Ni$_{4}$P$_{2}$Tb in P4$_{2}$/mnm by r2SCAN => Drude plasma frequency calculated with r2SCAN 2.65 eV, 300 K resistivity of 8-nm-wide square nanowires calculated with the r²SCAN functional 52.8 micro-ohm cm, electron-phonon resistivity at 77 K in the Ziman approximation 6.38 micro-ohm cm, r2SCAN Drude scattering time τ at room temperature 13.3 fs, temperature coefficient of the phonon-limited resistivity at room temperature in r2SCAN 0.383 % per K, ρ$_{max}$/ρ$_{min}$ over crystal directions in r2SCAN 1.59
CuSi$_{4}$Zr$_{2}$ in Cmcm by r2SCAN => Drude plasma frequency calculated with r2SCAN 3.41 eV, 300 K resistivity of 8-nm-wide square nanowires calculated with the r²SCAN functional 40.2 micro-ohm cm, phonon-limited resistivity at 77 K from the Ziman formula (r2SCAN) 2.28 micro-ohm cm, r2SCAN Drude scattering time τ at room temperature 15.9 fs, temperature coefficient of the phonon-limited resistivity at room temperature in r2SCAN 0.407 % per K, ρ$_{max}$/ρ$_{min}$ over crystal directions in r2SCAN 3.61